DFT results

Task: estimate the r²SCAN result for SrPtZn(101) surface [Pnma] (top layer Sr, then SrPt).
Answer: workfunction 2.39 eV

Q: What does r2SCAN+rVV10 give for ThBi2(110) surface [P4/nmm]?
A: The workfunction is 4.06 eV.

Task: estimate the r²SCAN result for Ir2Si3(10-10) surface [P6_3/mmc].
Answer: workfunction 4.92 eV

Q: What does r²SCAN give for the (013) surface of Zr3NiAs2 [Pnma] (no spin)?
A: The workfunction is 3.82 eV.

Q: What does r²SCAN give for Rh3Bi2(10-11) surface [R-3m]?
A: The workfunction is 4.10 eV.

Q: What does r2SCAN+rVV10 give for B1 terbium monoantimonide(111) surface (top layer half a plane of Sb, then Tb)?
A: The workfunction is 5.09 eV.

Q: What does r²SCAN give for Sc6Te3SeS2(010) surface [C2/m] (5.8 Å thick film)?
A: The workfunction is 3.06 eV.

Task: estimate the r²SCAN result for Heusler Co2FeGa(111) surface (top layer Ga, then Co).
Answer: workfunction 4.77 eV

Task: estimate the r²SCAN result for V3AuC2(0001) surface [P-3m1].
Answer: workfunction 4.55 eV

Task: estimate the r²SCAN result for a (100) film of ZrIrSi (t ≈ 13 Å, outermost Si atoms replaced with Pb).
Answer: workfunction 4.14 eV

Q: What does r²SCAN give for HfAl(100) surface [Pnma]?
A: The workfunction is 3.54 eV.

Q: What does r2SCAN+rVV10 give for Ba3AlO(111) surface [Pm-3m] (top layer Ba3Al, then O)?
A: The workfunction is 2.89 eV.

Task: estimate the r²SCAN result for Ir3Si2(10-10) surface [P-3m1] (top layer IrSi, then IrSi).
Answer: workfunction 4.99 eV

Task: estimate the r²SCAN result for the (001) surface of Cu2V6O15 [P-1] (ending in Cu over Cu, 2 O and 2 O).
Answer: workfunction 4.96 eV

Task: estimate the r²SCAN result for Ni2ZnGa(211) surface [Fm-3m] (non-spin-polarized).
Answer: workfunction 4.49 eV

Task: estimate the r²SCAN result for Cu3Sn(130) surface [Cmcm] (top layer half a plane of Sn, then 2 Cu, Cu, Cu and 2 Cu).
Answer: workfunction 4.42 eV

Q: What does PBEsol give for Ta2W4Mo(010) surface [Cm] (6.7 Å thick film)?
A: The workfunction is 4.82 eV.

Q: What does r²SCAN give for Ba2InSn(100) surface [P2_1/m] (top layer Sn, then Ba)?
A: The workfunction is 2.94 eV.